Computed values

When NaGaTe2 [I4/mcm] is calculated with G₀W₀@r2SCAN (with r2SCAN's spin-orbit coupling added), the calculated minimum direct gap minus fundamental gap from G0W0 with spin-orbit coupling is 0.30 eV.